Calculated properties

C4H11AuBIN2 (P-1) by r2SCAN -> r2SCAN Eg w/o SOC 1.95 eV